{"formula": "In4 S1 Se5", "sg": "C2/m, No. 12", "xc": "HSE06", "theoretical band-gap energy [eV]": 0.3}
{"formula": "Ag1 In1 S5 Zn3", "sg": "P1, No. 1", "xc": "HSE06", "theoretical band-gap energy [eV]": 2.4}
{"formula": "Ba6Mn5OS15", "sg": "C2221", "xc": "HSE06", "theoretical band-gap energy [eV]": 0.5}
{"formula": "caesium silver bismuth bromide double perovskite", "xc": "GW (G0W0@r²SCAN)", "theoretical band-gap energy [eV]": 2.6, "lab value": "band gap 2.19 eV (double perovskite)"}
{"formula": "S1 Zr2", "sg": "P-3m1, No. 164", "case": "(11-20)-oriented surface, 14.1 Å slab", "xc": "HSE06", "theoretical band-gap energy [eV]": 0.0}
{"formula": "K4 Pb1 Se2 Sn1 Te2", "sg": "Pm, No. 6", "xc": "revM06", "theoretical band-gap energy [eV]": 2.8}
{"formula": "Sc5GaN6", "sg": "P2/m", "xc": "HSE12", "theoretical band-gap energy [eV]": 1.7}
{"formula": "Br8 K1 Na1 Tl2", "sg": "I-4, No. 82", "xc": "r²SCAN+rVV10", "theoretical band-gap energy [eV]": 1.8}
{"formula": "Cl6 Re1 Sr1", "sg": "R-3, No. 148", "xc": "r²SCAN+rVV10", "theoretical band-gap energy [eV]": 1.8}
{"formula": "Ni3 O8 Zn2", "sg": "C2/m, No. 12", "xc": "GW (G0W0@r²SCAN)", "theoretical band-gap energy [eV]": 1.8}
{"formula": "Ba2 Mn2 S5", "sg": "P4/mmm, No. 123", "xc": "HSE06", "theoretical band-gap energy [eV]": 0.0}
{"formula": "Sb2 Se2 Te1", "sg": "R3m, No. 160", "xc": "HSE06+D3", "remark": "without spin-orbit coupling", "theoretical band-gap energy [eV]": 0.5}
{"formula": "Al2 As1 Sb1", "sg": "P4/nmm, No. 129", "xc": "rMS-RPBEl", "theoretical band-gap energy [eV]": 0.0}
{"formula": "Cr4 Se8 Sn1", "sg": "R-3m, No. 166", "xc": "HSE06", "theoretical band-gap energy [eV]": 0.0}
{"formula": "manganomanganic oxide (Mn₃O₄)", "sg": "I4₁/amd, No. 141", "xc": "HSEsol", "theoretical band-gap energy [eV]": 2.9}
{"formula": "Ag3 In4 Li1 Te8", "sg": "P-4, No. 81", "xc": "HSE06", "theoretical band-gap energy [eV]": 1.3}
{"formula": "Ge1 Nb2 Sc2 Sn1", "sg": "Imma, No. 74", "xc": "HISS+SOC", "theoretical band-gap energy [eV]": 0.0}
{"formula": "Mg3 O4 V1", "sg": "R-3m, No. 166", "xc": "r²SCAN+U", "theoretical band-gap energy [eV]": 2.5}
{"formula": "Ba6 Ga4 O15 Sc2", "sg": "P2/c, No. 13", "xc": "HSE06", "theoretical band-gap energy [eV]": 5.1}
{"formula": "Sc2 Si1 Te1", "sg": "R-3m, No. 166", "xc": "HSE06", "theoretical band-gap energy [eV]": 0.0}
{"formula": "Hg1 Mg2 Se3", "sg": "Cc, No. 9", "xc": "HSE06", "theoretical band-gap energy [eV]": 2.2}
{"formula": "Hg6 Mg2 Sr1", "sg": "Immm, No. 71", "case": "+3.6% (001) biaxial strain", "xc": "vdW-DF3-opt2", "theoretical band-gap energy [eV]": 0.0}
{"formula": "AgInTe2", "sg": "Pca21", "xc": "B1WC", "theoretical band-gap energy [eV]": 0.5, "lab value": "AgInTe2 (chalcopyrite, I-42d): band gap 0.96 eV"}
{"formula": "Ba1 O6 Os1 Sb1", "sg": "P312, No. 149", "xc": "HSE12s", "theoretical band-gap energy [eV]": 2.2}